LiPb2GaBr6 (R3) / r2SCAN+rVV10 / electron band mass 1.10 m₀
trigonal Zn$_{2}$SrBaO$_{2}$Te$_{2}$ (P3m1, No. 156) / DFT (r2SCAN) / electron band mass 0.22 m₀
monoclinic VFe$_{2}$S$_{3}$ (P2$_{1}$/m, No. 11) / r2SCAN+rVV10 / electron band mass 7.10 m₀
K2ScTlI6 (R3) / DFT-PBEsol / electron band mass 1.03 m₀